Computed values

Q: What does r2SCAN meta-GGA give for TaW7 (Im-3m, no. 229)?
A: The 300 K volume is 16.16 Å^3/atom, the theoretical density at a temperature of 300 K is 18.85 g/cm3, the bulk modulus without zero-point or thermal effects is 306 GPa, the volumetric elastic modulus at 0 K is 304 GPa, the volumetric elastic modulus at room temperature is 302 GPa and the isobaric heat capacity at room temperature is 192.8 J/(mol K).

Task: estimate the harmonic phonons (r2SCAN+U+rVV10, with PBEsol+U's Born charges) result for Cl2CrI (C2/m, no. 12).
Answer: ratio of upper to lower edge of the lowest phonon band gap (r2SCAN+U, 1 if no gap) 1.1, zero-point energy (r2SCAN+U) 33.7 meV atom⁻¹, r2SCAN+U vibrational entropy S_vib at 298 K 134.8 J/(mol K) and harmonic isochoric heat capacity at 298 K from r2SCAN with a Hubbard U correction 92.4 J/(mol K)

Task: estimate the r2SCAN+rVV10 result for NiPdS4 (C2/c).
Answer: vibrational entropy S_vib at T = 50 K 16.2 J/(mol K), vibrational entropy S_vib at T = 100 K 48.6 J/(mol K), vibrational entropy S_vib at T = 200 K 111.6 J/(mol K), vibrational entropy S_vib at T = 298 K 160.2 J/(mol K), vibrational entropy S_vib at T = 600 K 256.8 J/(mol K) and vibrational entropy S_vib at T = 1000 K 331.8 J/(mol K)

Q: What does r2SCAN+rVV10 give for ordered AuSe0.5S0.5 (Cm, no. 8)?
A: The constant-volume heat capacity at 50 K is 19.8 J/(mol K), the constant-volume heat capacity at 100 K is 32.0 J/(mol K), the constant-volume heat capacity at 200 K is 43.2 J/(mol K), the constant-volume heat capacity at 298 K is 46.6 J/(mol K), the constant-volume heat capacity at 600 K is 49.0 J/(mol K) and the constant-volume heat capacity at 1000 K is 49.6 J/(mol K).